Calculated properties

Sc2InTe2S2 [C2/m]
functional: TM
remark: doubtful: it includes the strain energy of another functional's geometry
mixing enthalpy with respect to C2/m Sc3Te2S2 and C2/m In3Te2S2: 43.95 meV/atom